Q: What does HSE06 give for free holes in hexagonal CuTmGe in P6₃/mmc?
A: The Seebeck coefficient (1e+18 cm⁻³ doping, 300 K) is -11 μV/K, the Seebeck coefficient (1e+19 cm⁻³ doping, 300 K) is -11 μV/K, the Seebeck coefficient (1e+20 cm⁻³ doping, 300 K) is -11 μV/K and the Seebeck coefficient (1e+21 cm⁻³ doping, 300 K) is -8 μV/K.

Task: estimate the HSE06+SOC result for free holes in monoclinic SrTeO₃ (strontium tellurite) in P2₁/c.
Answer: Seebeck coefficient (1e+18 cm⁻³ doping, 300 K) 752 μV/K, Seebeck coefficient (1e+19 cm⁻³ doping, 300 K) 554 μV/K, Seebeck coefficient (1e+20 cm⁻³ doping, 300 K) 356 μV/K and Seebeck coefficient (1e+21 cm⁻³ doping, 300 K) 164 μV/K

Q: What does HSE06+SOC give for holes in LiYGa4 in P-6m2?
A: The Seebeck coefficient (1e+18 cm⁻³ doping, 300 K) is -14 μV/K, the Seebeck coefficient (1e+19 cm⁻³ doping, 300 K) is -14 μV/K, the Seebeck coefficient (1e+20 cm⁻³ doping, 300 K) is -12 μV/K and the Seebeck coefficient (1e+21 cm⁻³ doping, 300 K) is 15 μV/K.

Task: estimate the r2SCAN+SOC result for holes in CaAlTaO5 in C2/c.
Answer: Seebeck coefficient (1e+18 cm⁻³ doping, 300 K) 690 μV/K, Seebeck coefficient (1e+19 cm⁻³ doping, 300 K) 492 μV/K, Seebeck coefficient (1e+20 cm⁻³ doping, 300 K) 297 μV/K and Seebeck coefficient (1e+21 cm⁻³ doping, 300 K) 123 μV/K

Task: estimate the HSE06+SOC result for n-type conduction in rhombohedral CdMgSeS in R3m.
Answer: Seebeck coefficient (1e+18 cm⁻³ doping, 300 K) -279 μV/K, Seebeck coefficient (1e+19 cm⁻³ doping, 300 K) -110 μV/K and Seebeck coefficient (1e+20 cm⁻³ doping, 300 K) -29 μV/K

Task: estimate the r2SCAN+SOC result for n-type conduction in hexagonal BaZnSiO₄ (barium zinc orthosilicate) in P6₃.
Answer: Seebeck coefficient (1e+18 cm⁻³ doping, 300 K) -387 μV/K, Seebeck coefficient (1e+19 cm⁻³ doping, 300 K) -201 μV/K and Seebeck coefficient (1e+20 cm⁻³ doping, 300 K) -70 μV/K

Q: What does r2SCAN+SOC give for free holes in monoclinic TeOF₂ in P2₁?
A: The Seebeck coefficient (1e+18 cm⁻³ doping, 300 K) is 657 μV/K, the Seebeck coefficient (1e+19 cm⁻³ doping, 300 K) is 459 μV/K, the Seebeck coefficient (1e+20 cm⁻³ doping, 300 K) is 264 μV/K and the Seebeck coefficient (1e+21 cm⁻³ doping, 300 K) is 95 μV/K.

Q: What does HSE06+SOC give for free holes in tetragonal Zn₂LaPN₄ in I4̄2m?
A: The Seebeck coefficient (1e+18 cm⁻³ doping, 300 K) is 531 μV/K, the Seebeck coefficient (1e+19 cm⁻³ doping, 300 K) is 335 μV/K, the Seebeck coefficient (1e+20 cm⁻³ doping, 300 K) is 166 μV/K and the Seebeck coefficient (1e+21 cm⁻³ doping, 300 K) is 105 μV/K.

Q: What does r2SCAN+SOC give for electrons in half-Heusler HfPdSn in F-43m (remark: The undoped crystal's own electrons and holes change the coefficient by 10 μV/K or more up to 10¹⁹ per cm³ at 600 K and up to 10²⁰ at 900 K, and the second set's often at heavier doping and lower temperature too. Those values hang on the gap, and on giving electrons and holes the same relaxation time. HSE06 gives these bands a gap of 0.57 eV)?
A: The Seebeck coefficient (1e+18 cm⁻³ doping, 300 K) is -538 μV/K, the Seebeck coefficient (1e+19 cm⁻³ doping, 300 K) is -341 μV/K, the Seebeck coefficient (1e+20 cm⁻³ doping, 300 K) is -158 μV/K and the Seebeck coefficient (1e+21 cm⁻³ doping, 300 K) is -44 μV/K.

Q: What does HSE06+SOC give for n-type conduction in triclinic ZnS₂O₇ (zinc disulfate) in P1̄?
A: The Seebeck coefficient (1e+18 cm⁻³ doping, 300 K) is -415 μV/K, the Seebeck coefficient (1e+19 cm⁻³ doping, 300 K) is -224 μV/K and the Seebeck coefficient (1e+20 cm⁻³ doping, 300 K) is -74 μV/K.

Task: estimate the HSE06+SOC result for n-type conduction in rhombohedral IrY₃O₆ in R3̄ (remark: The electrons are so heavy that they may hop rather than move in bands, which the calculation assumes).
Answer: Seebeck coefficient (1e+18 cm⁻³ doping, 300 K) -757 μV/K, Seebeck coefficient (1e+19 cm⁻³ doping, 300 K) -559 μV/K, Seebeck coefficient (1e+20 cm⁻³ doping, 300 K) -360 μV/K and Seebeck coefficient (1e+21 cm⁻³ doping, 300 K) -162 μV/K

Q: What does r2SCAN+SOC give for holes in BaSrZn2O2Te2 in P3m1?
A: The Seebeck coefficient (1e+18 cm⁻³ doping, 300 K) is 429 μV/K, the Seebeck coefficient (1e+19 cm⁻³ doping, 300 K) is 238 μV/K, the Seebeck coefficient (1e+20 cm⁻³ doping, 300 K) is 88 μV/K and the Seebeck coefficient (1e+21 cm⁻³ doping, 300 K) is 22 μV/K.

Q: What does HSE06+SOC give for electrons in Ba2Sr(AsO4)2 in R-3m?
A: The Seebeck coefficient (1e+18 cm⁻³ doping, 300 K) is -379 μV/K, the Seebeck coefficient (1e+19 cm⁻³ doping, 300 K) is -191 μV/K and the Seebeck coefficient (1e+20 cm⁻³ doping, 300 K) is -57 μV/K.

Q: What does r2SCAN+SOC give for holes in CsOH in Pnma?
A: The Seebeck coefficient (1e+18 cm⁻³ doping, 300 K) is 816 μV/K, the Seebeck coefficient (1e+19 cm⁻³ doping, 300 K) is 618 μV/K, the Seebeck coefficient (1e+20 cm⁻³ doping, 300 K) is 420 μV/K and the Seebeck coefficient (1e+21 cm⁻³ doping, 300 K) is 229 μV/K.

Task: estimate the r2SCAN+SOC result for free holes in rhombohedral HfBa₄O₆ in R3̄c.
Answer: Seebeck coefficient (1e+18 cm⁻³ doping, 300 K) 550 μV/K, Seebeck coefficient (1e+19 cm⁻³ doping, 300 K) 355 μV/K, Seebeck coefficient (1e+20 cm⁻³ doping, 300 K) 178 μV/K and Seebeck coefficient (1e+21 cm⁻³ doping, 300 K) 76 μV/K

Q: What does HSE06+SOC give for free holes in rhombohedral TiAg₃Y₃S₈ in R3̄m?
A: The Seebeck coefficient (1e+18 cm⁻³ doping, 300 K) is 618 μV/K, the Seebeck coefficient (1e+19 cm⁻³ doping, 300 K) is 420 μV/K, the Seebeck coefficient (1e+20 cm⁻³ doping, 300 K) is 224 μV/K and the Seebeck coefficient (1e+21 cm⁻³ doping, 300 K) is 51 μV/K.